Computed values

| formula | space group | method | Cp(300 K) from r2SCAN [J/(mol K)] | lab value |
|---|---|---|---|---|
| BeAl2S4 | I-42m | r2SCAN, quasi-harmonic to first order, at constant pressure | 141.4 | - |
| monoclinic Ca₂LaSbO₆ | #7 | r2SCAN, quasi-harmonic to first order, at constant pressure, with the electrons' part, if any | 202 | - |
| Cu2GaS2Br | I-4m2 | r2SCAN+rVV10, quasi-harmonic to first order, at constant pressure | 139.2 | - |
| tetragonal BaAu₄Cd₂ | #139 | r2SCAN, quasi-harmonic to first order, at constant pressure, with the electrons' part, if any | 186.2 | - |
| antifluorite K₂Te | - | r2SCAN+rVV10, quasi-harmonic to first order, at constant pressure, with the electrons' part, if any | 75.6 | - |
| orthorhombic Zr₂BN | #63 | r2SCAN, quasi-harmonic to first order, at constant pressure | 78.4 | - |
| tistarite (Ti₂O₃) | - | r2SCAN+rVV10, quasi-harmonic to first order, at constant pressure | 97.5 | heat capacity = 97.4 J/(mol K) (corundum structure, 300 K) |
| tetragonal Yb₂BeSi₂O₇ | #113 | r2SCAN, quasi-harmonic to first order, at constant pressure, with the electrons' part, if any | 205 | - |